{"compound": "Fe4NiAl3", "space_group": "Cmmm", "method": "DFT-PBEsol", "mean separation ⟨d⟩ between nickel and its 8 closest neighbors [Å]": 2.416}